- UNpO2F4 (#26): r²SCAN+rVV10 volume of the unit cell 192.0 Å³, number of formula units Z 2
- strontium titanium trioxide (SrTiO3) (#161): HSE06 volume of the unit cell (hexagonal axes, Z = 6) 356.1 Å³